formula	space group	functional	formation energy from the elements [eV/atom]
PuRuB2	Pnma	PBE	-0.45
InAlTe2	Pmn21	r2SCAN+rVV10	-0.36